Calculated properties

Crystal; Functional; Electron barrier from the lower sheet into the upper [eV]
WSSe on MoSeS; r2SCAN+rVV10 with HSE06 band edges; 1.005